PBE0 run on bixbyite indium oxide (Ia-3), oxygen monovacancy next to an indium monovacancy (remark: the host may rearrange around v_In–v_O(+3); the host may rearrange around v_In(+1)) finished: binding energy E_b for V_{In}^1+ + V_{O}^2+ → (V_{In}-V_{O})^3+ (> 0 is attractive) = 0.83 eV